NaAgC2 (110) surface (P4/mmm, No. 123), 7.9 Å film by DFT (r2SCAN) -> surface IP 5.51 eV